Task: estimate the DFT (r2SCAN) result for Pb₃SeTe₂ (space group Immm).
Answer: volume per atom 33.1 A^3/atom